formula  symmetry  method  result
LiMgMnIn12Ga2As16  Fmm2  r2SCAN+rVV10  cell volume (Z = 4) 3477 Å³
tetragonal BaMn₂Bi₂  I4/mmm, tetragonal  r2SCAN+rVV10  cell volume 293.1 Å³; number of formula units Z 2
orthorhombic MnFeB₂  Amm2, orthorhombic  HSE  cell volume 68.22 Å³; number of atoms in the cell 8; volume per atom 8.527 Å³
cubic Rh₂ZnTe  Fm3̄m, cubic  r²SCAN  cell volume (Z = 4) 249.1 Å³